* LiMnTeO6 (space group P312): r2SCAN meta-GGA magnetic moment 2.00 μB/formula unit
* VSb<sub>4</sub>S<sub>8</sub> (space group I-4m2, #119): r2SCAN meta-GGA (remark: the magnetic order is undecided) total magnetic moment per formula unit 1.00 Bohr magnetons
* FeCoNi<sub>4</sub> (space group P2<sub>1</sub>/m, #11): HSE06 hybrid DFT net magnetic moment 8.27 μB per formula unit
* CoSb<sub>2</sub>O<sub>6</sub> (cobalt(II) antimonate) (space group P-31m, #162): r2SCAN+U total magnetic moment per formula unit 0.00 μB
* InHf<sub>3</sub>S<sub>6</sub> (space group R-3m, #166): r2SCAN+rVV10 total magnetic moment 0.00 μB per formula unit
* PbTi<sub>15</sub>O<sub>32</sub> (space group P-4m2, #115): r2SCANh magnetic moment per formula unit 0.00 μB
* Ba2ThMn2As4 (space group R-3m): r2SCAN meta-GGA magnetic moment per formula unit 0.00 μB
* Li<sub>3</sub>OF (space group R-3c, #167): r2SCAN meta-GGA total magnetic moment per formula unit 0.00 Bohr magnetons
* Zn<sub>2</sub>HfO<sub>4</sub> (space group Pbcn, #60): r2SCAN meta-GGA total magnetic moment 0.00 μB per formula unit
* Mn2FeZn (space group P4/mmm): DFT (PBEsol) total spin moment 5.93 μB/formula unit
* AgTaSb2Te6 (space group P63/mcm): r2SCAN+rVV10 net moment per formula unit 0.00 μB
* SnO2 (space group I4/m): r2SCAN+rVV10 net magnetic moment 0.00 μB per formula unit